DFT results

Formula	Space group	System	Theory	Remark	Result
Zr2NbGe2	P4/mbm	-	r2SCAN+rVV10	-	bulk modulus B 154 GPa
tetragonal B2PAs	P-4m2, No. 115	-	LDA	doubtful	static ε_r 9.7
rhombohedral CsTbS2	R-3m, No. 166	-	r2SCAN+rVV10 and r2SCAN	-	mean LO phonon frequency ω_LO 33 meV
half-Heusler MgNiSb	F-43m, No. 216	neutral nickel monovacancy (V_{Ni}), Ni-rich	r2SCAN	-	unrelaxed formation energy E_f 0.56 eV; total moment difference (final − initial) 0.0 μB
orthorhombic LaInOSe2	Aem2, No. 39	-	r2SCAN	-	average electronic dielectric constant 7.31
LaP7	P21/c	-	G₀W₀@r2SCAN (with r2SCAN's spin-orbit coupling added)	-	calculated G0W0+SOC direct band gap 1.56 eV; calculated difference between the direct and fundamental band gaps (G0W0+SOC) 0.12 eV
tetragonal ordered Ba0.5Sr0.5S	P4/nmm, No. 129	at 600 K	r2SCAN+rVV10	-	intragranular κ_lat along the a axis (grain size 100 nm) 1.9 W m-1 K-1; lattice thermal conductivity along the b axis within a single 100 nm grain 1.9 W m-1 K-1; lattice contribution to the thermal conductivity along c within one grain of size 100 nm 1.3 W m-1 K-1
monoclinic C13H16O4S2	P21, No. 4	-	r2SCAN + SOC	-	magnitude of the valence-band spin splitting 1 meV; spin-splitting energy ΔE (CB) 0.00 meV
rhombohedral Mg2B	R-3m, No. 166	-	PBEsol	-	calculated energy band gap 0.00 eV
tetragonal Sc5Co4In	P4/mmm, No. 123	-	r2SCAN	-	average net Bader charge per Sc atom 1.42 e; average net Bader charge per Co atom -1.50 e; average net Bader charge per In atom -1.07 e
rhombohedral ordered Ba0.5Ca0.5Se	R-3m, No. 166	-	r2SCAN+rVV10	-	B/G ratio 1.65; longitudinal sound velocity 4.29 km s⁻¹; transverse sound velocity 2.48 km s⁻¹; average sound velocity 2.76 km s⁻¹; Debye temp. 262 K; κ_L,min 0.53 W m-1 K-1
monoclinic SrYLuF8	C2/c, No. 15	-	PET-MAD-S 1.6 (machine-learned potential)	-	average volume per atom 12.9 Å^3/atom
YBi3Ti3O12	Pc	-	r2SCAN	-	hull distance 0.0 meV per atom; cohesive energy per atom 5.76 eV atom⁻¹; density 7.21 g/cm³; formation enthalpy with spin-orbit coupling -2.577 eV atom⁻¹
cubic Tm3PbC	Pm-3m, No. 221	Pb–Tm antisite pair, charge: 0	r2SCAN	-	energy cost of swapping two nearby atoms 5.70 eV
triclinic C7H5NTe5	P-1, No. 2	-	r2SCAN+D3(BJ)	doubtful: the gap is so narrow that the bands may be inverted	harmonic average of the effective mass of holes over crystal directions 0.791 m0
monoclinic TiNb2	C2/m, No. 12	-	r2SCAN	-	unscreened free-electron (Drude) plasma energy 4.83 eV; minimum Drude plasma frequency over polarization directions 3.75 eV; lowest plasmon energy 10.85 eV; −ε′/ε″ (633 nm) 0.34; solar absorptance of an opaque sample 32 %; daylight transmittance of a 10 nm film 21 %
orthorhombic Ca2Ni4Ge3	Cmce, No. 64	-	r2SCAN	-	hyperbolic bandwidth 0.00 eV; absorptive part ε_2 of the interband dielectric function averaged from 800 to 2500 nm 39
cadmium telluride	-	phosphorus atom occupying a tellurium lattice site complexed with a sodium atom occupying a cadmium lattice site (P_{Te}–Na_{Cd})	HSE06	the host may rearrange around Na_Cd–P_Te(+2); a lower state of Na_Cd–P_Te(+1) may be missing	metastable (+1/+2) thermodynamic transition level above the valence band edge 0.23 eV; metastable (+1/+2) thermodynamic transition level below the conduction band edge 1.29 eV
tetragonal silica	I-42d, No. 122	oxygen monovacancy (V_{O}), in the growth that favours it most	r2SCAN with HSE06 band edges	further charges may be stable	formation energy with the Fermi level at midgap 1.04 eV
La6As2Te3S	C2/m	-	r2SCAN+rVV10	-	average net Bader charge per La atom 1.56 e; average net Bader charge per As atom -1.83 e; average net Bader charge per Te atom -1.36 e; average net Bader charge per S atom -1.62 e
hexagonal Ti2WB6	P6/mmm, No. 191	-	r2SCAN	metallic, and in good metals electrons carry most of the heat	B/G ratio 1.18; longitudinal sound velocity 9.12 km s⁻¹; transverse sound velocity 5.75 km s⁻¹; average sound velocity 6.33 km s⁻¹; Debye temp. 922 K; κ_L,min 2.8 W m-1 K-1
AgZnInTe3	Cm	Sn on In's site	r2SCAN+rVV10 with HSE06 band edges	-	photoluminescence linewidth at 300 K for recombination of a valence-band hole with the defect in charge state 0 0.25 eV
Gd4BiSbC4	P4/mmm	-	HISS	-	calculated energy band gap 0.00 eV
Hf4Mn3Cu	Pmmm	-	r2SCAN	-	bulk resistivity times mean free path along the axis where the product is largest 17.1 ×10⁻¹⁶ Ω m²; current spin polarization 26 %